Computed values

crystal, symmetry, theory, result
Al4Ir4Ba, "P4/nmm, No. 129", r2SCAN meta-GGA, unit cell volume 315.4 Å³; number of formula units Z 2; volume per atom 17.52 Å³
CaInSiH, P3m1, PET-MAD-S 1.6 (machine-learned potential), unit-cell volume 79.69 Å³; number of atoms in the cell 4
BaLiN, I4mm, OFR2, unit cell volume 112.2 Å³; number of formula units Z 2
NaScSe2O6, "Pnma, No. 62", DFT-LDA, volume of the conventional unit cell (Z = 4) 539.6 Å³
Cu2ScLuO2Se2, "P4mm, No. 99", GGA-PBEsol, cell volume (8 atoms) 119.2 Å³; volume per atom 14.90 Å³
Nb2Mg2O7, "C2/m, No. 12", PET-MAD-S 1.6 (machine-learned potential), cell volume 297.9 Å³; number of atoms in the cell 22
Au2SiO3, "Cmcm, No. 63", HSE06 hybrid DFT, unit cell volume (Z = 4) 474.5 Å³
CaPd4Bi2, P42/mnm, MACE-MPA-0 (machine-learned potential), cell volume 297.4 Å³; number of atoms in the cell 14
PuUSr2O6, "P21/c, No. 14", r²SCAN+U, volume of the unit cell 319.4 Å³; number of atoms in the cell 20
Re2MoS3Se2Te, Cm, rVV10, volume of the unit cell 378.4 Å³; number of formula units Z 2
SrBa3H6N2Se12, "P-6, No. 174", r²SCAN+D3(BJ), volume of the unit cell 560.8 Å³; number of formula units Z 1
Ga3B3N5As, "P3m1, No. 156", rev-vdW-DF2, unit cell volume (12 atoms) 121.7 Å³
Ti3Se5, C2/c, GGA-PBEsol, volume of the unit cell (32 atoms) 634.6 Å³
Ni, -, GGA-PBE, cell volume V 43.56 Å³; number of atoms in the cell 4; volume per atom 10.89 Å³
RbKNaTaSe4, I-4, r²SCAN+D3(BJ)-ATM, unit-cell volume (16 atoms) 536.9 Å³
Pd, -, EAM (force field), unit cell volume (4 atoms) 58.88 Å³